First-principles data

* Pb2HfZrO6 in P4/mmm: PBE unit cell volume 145.0 Å³, number of formula units Z 1, volume per atom 14.50 Å³
* AgGa15Bi8P8 in C2: r²SCAN+rVV10 unit cell volume 1604 Å³, number of formula units Z 2, volume per atom 25.06 Å³
* AgLaSn in No. 139: PBEsol unit cell volume 311.8 Å³, number of atoms in the cell 12
* CaZr2N3 in No. 71: PBEsol unit cell volume 148.4 Å³, number of formula units Z 2, volume per atom 12.37 Å³
* Ta2AlCo5 in No. 21: MACE-MPA-0 (machine-learned potential) unit cell volume (Z = 2) 203.0 Å³
* WAsS5 in No. 15: r²SCAN unit cell volume (Z = 4) 633.0 Å³
* Ag4CuAuNb2Te8 in No. 119: r²SCAN unit cell volume 1007 Å³, number of atoms in the cell 32, volume per atom 31.47 Å³
* TaSi in No. 65: LAK unit cell volume 63.69 Å³, number of formula units Z 2
* BaSrFe2O6 in No. 186: r²SCAN unit cell volume (20 atoms) 250.6 Å³
* Tl6WO12 in R-3: r²SCAN unit cell volume (hexagonal axes) 780.6 Å³, number of atoms in the cell 57
* Ba2CdTe3 in No. 62: r²SCAN+rVV10 unit cell volume (Z = 4) 897.1 Å³, volume per atom 37.38 Å³
* germanous oxide in No. 129: r²SCAN+rVV10 unit cell volume (Z = 2) 54.36 Å³
* SnPb2Ge8Si3 in No. 8: PBE unit cell volume 732.0 Å³, number of formula units Z 2
* MnP-type MoAs in Pnma: r²SCAN unit cell volume (Z = 4) 130.2 Å³
* PrYPt in No. 62: PBEsol unit cell volume 305.9 Å³, number of atoms in the cell 12
* Hg4SeTeS2 in No. 25: PBEsol unit cell volume 228.1 Å³, number of formula units Z 1, volume per atom 28.52 Å³
* ScPb2TaO6 in No. 14: r²SCAN unit cell volume 266.9 Å³, number of formula units Z 2
* ZnIr2S4 in No. 227: r²SCAN unit cell volume (56 atoms) 999.0 Å³
* TiPt3 in No. 139: rev-vdW-DF2 unit cell volume (Z = 2) 121.8 Å³
* InGa2Al2Sb5 in No. 8: PET-OMat-S (machine-learned potential) unit cell volume 626.3 Å³, number of formula units Z 2
* Cu2NiAl3 in P4/mmm: PBEsol unit cell volume 74.78 Å³, number of atoms in the cell 6, volume per atom 12.46 Å³
* GdAlSiO in No. 166: r²SCAN unit cell volume (hexagonal axes, Z = 6) 431.8 Å³
* NaMgHgSb in No. 216: r²SCAN+rVV10 unit cell volume 377.7 Å³, number of formula units Z 4
* NaAgO in No. 139: PBEsol unit cell volume 406.4 Å³, number of atoms in the cell 24